## CdCsAs (P4/nmm, tetragonal)
r²SCAN results
unit cell volume: 191.6 Å³
number of atoms in the cell: 6

## Ba8RhAgAu2 (P2/m)
r²SCAN results
unit cell volume: 571.4 Å³
number of atoms in the cell: 12

## Pb4Sn5Si3 (P3m1, trigonal)
r²SCAN results
unit cell volume: 396.8 Å³
number of formula units Z: 1

## Mn2BiGdO6 (Pmc2_1, orthorhombic)
r²SCAN results
cell volume: 236.6 Å³
number of formula units Z: 2
volume per atom: 11.83 Å³

## ZnBi2SnO6 (R3)
GGA-PBEsol results
unit cell volume (hexagonal axes, 30 atoms): 401.5 Å³

## CuCaO2 (Cmmm, orthorhombic)
r²SCAN+U results
unit cell volume: 191.2 Å³
number of atoms in the cell: 16

## Tb2LaK3S6 (C2/m, monoclinic)
r²SCAN results
unit cell volume (24 atoms): 651.5 Å³
volume per atom: 27.14 Å³

## Al3Cu2Rh (P-3m1, trigonal)
LAK results
unit cell volume (6 atoms): 80.42 Å³

## Ni3Pt5 (I-4m2, tetragonal)
EAM (force field) results
cell volume V: 212.5 Å³
number of atoms in the cell: 16

## chalcopyrite InLiTe2 (I-42d, tetragonal)
rSCAN results
unit cell volume: 534.4 Å³
number of atoms in the cell: 16

## antiperovskite CuCo3N
rSCAN results
unit cell volume: 51.53 Å³
number of atoms in the cell: 5

## In7P4As3 (R3m, rhombohedral)
GGA-PBE results
unit cell volume (hexagonal axes): 1167 Å³
number of formula units Z: 3

## Cr2Rh2N (P4/mmm)
r²SCAN results
cell volume V (Z = 1): 60.95 Å³

## SnHgPb3S5 (I4mm, tetragonal)
GGA-PBEsol results
cell volume: 487.5 Å³
number of formula units Z: 2
volume per atom: 24.38 Å³

## CrNaCs2F6 (Fm-3m, cubic)
r²SCAN+U results
unit-cell volume (40 atoms): 654.8 Å³
volume per atom: 16.37 Å³

## HfS3 (Cmcm, orthorhombic)
PET-MAD-S 1.6+D3(BJ) (machine-learned potential) results
unit cell volume: 330.4 Å³
number of atoms in the cell: 16